When Ca1 Dy2 S6 Th1 (P2₁/m) is calculated with r2SCAN meta-GGA, the unit cell volume (Z = 2) is 452.0 Å³.
When C1 Ge1 Pb1 Sn1 (R3m) is calculated with PET-MAD-S 1.6 (machine-learned potential), the unit cell volume (hexagonal axes) is 271.9 Å³, the number of formula units Z is 3 and the volume per atom is 22.66 Å³.